First-principles data

We ran DFT-HSE06 on a random alloy of In0.938Mo0.062P (F-43m) and found that its calculated bandgap is 0.68 eV. We ran DFT-PBEsol on MgPt2Cd (I4/mmm) and found that its calculated bandgap is 0.00 eV. We ran r2SCAN+rVV10 on orthorhombic Zn₂(CO₃)S (Pmma) and found that its calculated bandgap is 2.75 eV. When monoclinic nickel metasilicate (C2/c) is calculated with DFT-HSE06, the calculated bandgap is 4.88 eV. When orthorhombic Pd₂CdIn₅ (Amm2) (at 3 GPa) is calculated with MGGAC, the calculated bandgap is 0.00 eV. We ran r2SCAN+rVV10 on LiAg2PdBr6 (P1) and found that its calculated bandgap is 0.42 eV. When NaAgCaPbCl6 (R3) is calculated with r2SCAN+rVV10, the calculated bandgap is 4.02 eV. When triclinic CdSbP (P1) is calculated with DFT-HSE06, the calculated bandgap is 0.77 eV.